DFT results

Cs3BP2 (space group C2/c), neutral B vacancy, B-rich
functional: r²SCAN+rVV10
unrelaxed E$_{form}$: 3.51 eV
net moment change: 1 Bohr magnetons

YZrNi$_{2}$Si$_{2}$ (space group P-6m2, No. 187)
functional: DFT-r2SCAN
volume: 16.5 A^3/atom

Pd$_{8}$InSn$_{2}$ (space group C2/m, No. 12)
functional: DFT-r2SCAN
shortest Pd–Sn distance: 2.64 Å
shortest Pd–In distance: 2.72 Å

Cu2As2O7 (space group C2/c)
functional: DFT-HSE06
high-frequency dielectric constant: 3.37
optical refractive index: 1.84
birefringence δ: 0.145
sub-gap reflectivity R: 0.087
electronic polarisability: 14.6 Å³ per formula unit

La$_{2}$Ir$_{3}$Sn$_{5}$ (space group Cmc2$_{1}$, No. 36)
functional: DFT-r2SCAN
computed energy gap including spin-orbit interaction: 0.00 eV

Y2Au3Al6 (space group P-62m)
functional: DFT-r2SCAN
modulus of rigidity: 38.5 GPa
Young's modulus (Y): 102 GPa
Poisson's ratio ν: 0.33
mass density: 7.13 g cm⁻³
B: 100 GPa
universal anisotropy index A^U: 0.44

ZnSe(110) (F-43m) on SrZnO$_{2}$(001) (Pnma)
functional: r²SCAN+rVV10 with HSE06 band edges
valence band offset (ZnSe relative to SrZnO$_{2}$): 1.63 eV
conduction band offset (ZnSe relative to SrZnO$_{2}$): 0.120 eV

MgIr8 (space group I4/mmm)
functional: DFT-r2SCAN
electric field gradient V$_{zz}$ at Mg: 0.34 ×10²¹ V/m²
electric field gradient asymmetry η at the magnesium nucleus: 0.00
abs(C$_{Q}$) for Mg: 1.64 MHz
maximum magnesium nuclear quadrupole resonance (NQR) frequency: 0.492 MHz

TiNi9Sn2 (space group P4/mmm)
functional: DFT-r2SCAN
per-atom electron population of the occupied Sn(5p) states: 3.0
centroid of the occupied Sn 5p PDOS (E$_{F}$ = 0): -4.61 eV

AgOsCl$_{6}$ (space group P4$_{2}$/m, No. 84)
functional: DFT-r2SCAN
average on-site plus induced spin moment μ$_{s}$ per Os: 3 Bohr magnetons

CsTcF$_{5}$ (space group Pmc2$_{1}$, No. 26)
functional: DFT-r2SCAN
energy above the convex hull: 0.0 meV/atom
atomization energy per atom: 4.35 eV atom⁻¹
mass density: 4.16 g cm⁻³

AgBiW$_{2}$O$_{8}$ (space group I-4, No. 82)
functional: DFT-r2SCAN
frequency of the strongest IR mode: 732 cm-1
IR intensity of the most intense mode: 4023 km/mol
sum of IR intensities: 11694 km/mol
highest infrared-active longitudinal optical mode frequency: 874 cm-1

CaRh$_{4}$As$_{3}$ (space group P4/mmm, No. 123)
functional: DFT-r2SCAN
Ca 3d PDOS at E$_{F}$ (states/eV/Ca atom): 0.23
Rh 4d PDOS at E$_{F}$ (states/eV/Rh atom): 0.51
As 4s PDOS at E$_{F}$ (states/eV/As atom): 0.027
As 4p PDOS at E$_{F}$ (states/eV/As atom): 0.23

CeCr$_{4}$Se$_{8}$ (space group R-3m, No. 166)
functional: DFT-r2SCAN
shortest Cr–Se distance: 2.51 Å
shortest Ce–Se distance: 2.86 Å

Ba7TiN6 (space group Pbcn)
functional: r²SCAN shifted to the HSE06 gap
n$_{a}$(589 nm): 2.98
b-axis refractive index at 589 nm: 2.94
refractive index n$_{c}$ at 589 nm: 3.06

τ-boride Zr$_{2}$Co$_{21}$B$_{6}$
functional: DFT-r2SCAN
bandwidth of hyperbolic dispersion: 0.00 eV
minimum plasma energy over polarizations: 2.76 eV
ratio of the two largest principal plasma energies (smaller/larger): 1
reflectance difference between polarizations at 555 nm: 0 points

ZrNi$_{2}$Au (space group I-4m2, No. 119)
functional: DFT-r2SCAN
ρλ figure of merit along the worst transport axis: 26.7 ×10⁻¹⁶ Ω m²

LiSiS$_{2}$ (space group P2/m, No. 10)
functional: DFT-HSE06
ΔE$_{f}$: -0.97 eV atom⁻¹

monolayer α-In2Se3 (octahedral In down) on Mo(111)
functional: r²SCAN+rVV10
remark: the sheet didn't stay whole
energy per unit area to separate the interface into unrelaxed slabs: 5.113 J/m²
interlayer spacing at the contact: 1.349 Å
work function Φ of the contact: 4.127 eV
VL shift on addition of the two-dimensional layer: 0.294 eV

Cr$_{4}$GeSe$_{8}$ (space group R-3m, No. 166)
functional: DFT-r2SCAN
shortest Cr–Se distance: 2.52 Å
shortest Ge–Se distance: 2.71 Å

RbGdCuS$_{3}$ (space group Cmcm, No. 63)
functional: r²SCAN+rVV10
Bader partial charge averaged over Rb sites: 0.83 e
Bader partial charge averaged over Gd sites: 1.90 e
Bader partial charge averaged over Cu sites: 0.59 e
Bader partial charge averaged over S sites: -1.10 e

Li$_{5}$Co$_{2}$MnO$_{8}$ (space group P1, No. 1)
functional: DFT-HSE06
maximum absolute local magnetic moment on Mn (atomic-sphere integration): 2.58 Bohr magnetons
maximum absolute local magnetic moment on Co (atomic-sphere integration): 0.95 Bohr magnetons

α-ZrSi (space group Pnma)
functional: DFT-r2SCAN
mean force-constant self-term for Zr: 198 N/m
mean force-constant self-term for Si: 179 N/m

(10-12)-oriented MgBe$_{2}$N$_{2}$ surface (space group P-3m1, No. 164), terminated by half a plane of Mg, with Be beneath
functional: DFT-r2SCAN
perpendicular relaxation of the outermost magnesium atoms away from the slab's central plane: -0.06 Å

Al8Sn (space group I4/mmm)
functional: DFT-r2SCAN
electronic DOS in a window of about ±0.2 eV centered on the Fermi energy: 0.384 states/eV per atom

CaSn$_{4}$Te$_{5}$ (space group Immm, No. 71)
functional: r²SCAN with spin–orbit coupling
remark: The undoped crystal's own electrons and holes change the coefficient by 10 μV/K or more up to 10¹⁸ per cm³ at 600 K and up to 10¹⁹ at 900 K, and the second set's often at heavier doping and lower temperature too. Those values hang on the gap, and on giving electrons and holes the same relaxation time. r2SCAN usually makes a gap too narrow. HSE06 gives these bands a gap of 0.40 eV
ratio of c-axis electrical conductivity to relaxation time at room temperature without doping: 0.0022 ×10¹⁸ per Ω m s
ratio of c-axis electrical conductivity to relaxation time at 600 K without doping: 0.095 ×10¹⁸ per Ω m s
ratio of c-axis electrical conductivity to relaxation time at 900 K without doping: 0.52 ×10¹⁸ per Ω m s

Pb$_{4}$CdTe$_{3}$Se$_{2}$ (space group C2/m, No. 12)
functional: DFT-HSE06
remark: doubtful
direction-averaged hole mass m$_{h}$ (harmonic mean): 0.203 mₑ

ordered Sn$_{0.5}$Ge$_{0.125}$Si$_{0.375}$ (space group R3m, No. 160), +2.25% [1-100]/[0001] shear strain
functional: DFT-r2SCAN
remark: without LO-TO splitting
highest-frequency Γ mode without LO–TO splitting: 450 cm-1

MgHfZnGa (space group Pmmm), +2.25% biaxial strain in the (010) plane
functional: AM05
electronic DOS in a window of about ±0.2 eV centered on the Fermi energy: 0.341 states/eV per atom
mean Fermi speed: 6.160 10⁵ m/s
E$_{strain}$: 9.152 meV/atom
average in-plane stress (tensile positive): 3.716 GPa

glassy C$_{5}$H$_{21}$Si$_{74}$ (2.117 g/cc)
functional: r²SCAN with HSE06's shift
remark: a learned potential made the glass; this method failed a lab check: refractive index
refractive index at 633 nm: 3.889

Cu5Au (space group P4/mmm)
functional: DFT-r2SCAN
volume: 12.6 A^3/atom

Rb$_{2}$NiMnCl$_{6}$ (space group R-3m, No. 166)
functional: DFT-HSE06
computed smallest valence-to-conduction band separation at the same k-point: 3.44 eV